DFT results

V2OF8 (space group P2/c)
functional: r²SCAN+rVV10
hole mass (along b): 12 m_e
hole mass (at 8° from a): 21 m_e
hole mass (at 8° from the normal to the ab plane): 49 m_e

CeCrZrO6 (space group P4_2nm)
functional: r²SCAN+U
hole mass (in the ab plane): 3.7 m_e
hole mass (along c): 38 m_e

Rb2TlUCl8 (space group P2/m)
functional: r²SCAN+U
hole mass (at 5° from [101]): 0.76 m_e
hole mass (at 9° from [10−1]): 10 m_e

Na6GaAs3 (space group P-1)
functional: r2SCAN meta-GGA
hole mass (at 4° from a): 1.2 m_e
hole mass (at 9° from the normal to the ac plane): 2.5 m_e
hole mass (normal to the ab plane): 37 m_e

Cs2VBr4 (space group I4/mmm)
functional: r²SCAN+U+rVV10
hole mass (in the ab plane): 6.7 m_e

beta-PtO2 (space group Pnnm)
functional: r2SCAN meta-GGA
hole mass (along b): 0.69 m_e
hole mass (along a): 1.4 m_e
hole mass (along c): 2.6 m_e

NaTl2F7 (space group R-3m)
functional: r2SCAN meta-GGA
hole mass (in the ab plane): 5.8 m_e
hole mass (along c): 9.6 m_e

Sr2MnCrN4 (space group Pmmn)
functional: r2SCAN meta-GGA
hole mass (along b): 1.0 m_e
hole mass (along a): 2.1 m_e
hole mass (along c): 3.2 m_e

Ga3HfBr7 (space group Cm)
functional: r²SCAN+rVV10
hole mass (at 3° from c): 0.62 m_e
hole mass (along b): 3.3 m_e
hole mass (at 3° from the normal to the bc plane): 7.7 m_e

NpO2Cl (space group P21/m)
functional: r²SCAN+rVV10
hole mass (along b): 20 m_e
hole mass (at 22° from [101]): 31 m_e
hole mass (at 22° from [10−1]): 47 m_e

CsTlTcCl6 (space group P-31c)
functional: r²SCAN+rVV10
hole mass (in the ab plane): 13 m_e
hole mass (along c): 14 m_e

BaMg2Si2O7 (space group C2/c)
functional: r2SCAN meta-GGA
hole mass (at 5° from c): 7.7 m_e
hole mass (at 5° from the normal to the bc plane): 11 m_e

SrLa2Te4 (space group Cmcm)
functional: r²SCAN+rVV10
hole mass (along c): 0.38 m_e
hole mass (along b): 1.9 m_e
hole mass (along a): 3.5 m_e

TiNbO4 (space group Cm)
functional: r²SCAN+U
hole mass (along b): 1.3 m_e
hole mass (along [101]): 1.6 m_e
hole mass (at 12° from [10−1]): 9.5 m_e

Rb3Mg2SnF9 (space group P-3m1)
functional: r2SCAN meta-GGA
hole mass (in the ab plane): 3.4 m_e

CuSb2Xe2F16 (space group P2_1/c)
functional: r²SCAN+rVV10
hole mass (along a): 13 m_e

RbBrF2 (space group P6_3/mmc)
functional: r2SCAN meta-GGA
hole mass (in the ab plane): 5.3 m_e
hole mass (along c): 6.9 m_e

C19H14FNO2 (space group P-1)
functional: r²SCAN+rVV10
hole mass (at 5° from b): 3.8 m_e
hole mass (at 19° from c): 26 m_e

RbNiCoCl6 (space group P312)
functional: r²SCAN+U+rVV10
hole mass (in the ab plane): 4.8 m_e
hole mass (along c): 31 m_e

AgSiP (space group R3m)
functional: r2SCAN meta-GGA
hole mass (in the ab plane): 1.9 m_e
hole mass (along c): 0.15 m_e

Ca2YbSb2 (space group P-3m1)
functional: r²SCAN+rVV10
hole mass (in the ab plane): 12 m_e
hole mass (along c): 14 m_e

LiTlMnCl6 (space group P312)
functional: r²SCAN+U+rVV10
hole mass (in the ab plane): 4.2 m_e
hole mass (along c): 13 m_e

C5H3CoN8NaO2 (space group C2/c)
functional: r²SCAN+rVV10
hole mass (along c): 5.0 m_e

CsInS2 (space group C2/c)
functional: r²SCAN+rVV10
hole mass (along b): 1.2 m_e
hole mass (along a): 1.2 m_e

Rb2Cu2HfTe4 (space group C222)
functional: r²SCAN+rVV10
hole mass (along b): 0.48 m_e
hole mass (along a): 1.2 m_e
hole mass (along c): 1.5 m_e

Cu3MnV4O14 (space group P1)
functional: r²SCAN+U
hole mass (at 10° from [1−10]): 13 m_e
hole mass (at 11° from the normal to the ab plane): 33 m_e

PbPmInBr6 (space group P-31c)
functional: r²SCAN+rVV10
hole mass (in the ab plane): 1.0 m_e
hole mass (along c): 4.8 m_e

AgZnPO4 (space group P2_1/c)
functional: r2SCAN meta-GGA
hole mass (at 5° from the normal to the ab plane): 3.7 m_e
hole mass (along b): 4.3 m_e
hole mass (at 5° from a): 8.5 m_e

ZrNCl (space group R-3m)
functional: r²SCAN+rVV10
hole mass (in the ab plane): 1.2 m_e
hole mass (along c): 1.0 m_e

C11H8BrNO3 (space group P-1)
functional: r²SCAN+rVV10
hole mass (at 20° from c): 27 m_e

Zr2N2Se (space group P63/mmc)
functional: r2SCAN meta-GGA
hole mass (in the ab plane): 0.61 m_e
hole mass (along c): 0.36 m_e

CsAs2Se3 (space group Pnma)
functional: r²SCAN+rVV10
hole mass (along a): 0.79 m_e
hole mass (along c): 1.8 m_e
hole mass (along b): 4.2 m_e